## C15 YIr2 [Fd-3m], (100) surface, ending in half a plane of Ir over Y
r²SCAN results
vacuum work function: 3.94 eV

## intermetallic FeCo<sub>4</sub>Ni<sub>8</sub>(001) [C2/m, monoclinic], 10.1 Å film
PBEsol results
vacuum work function: 4.31 eV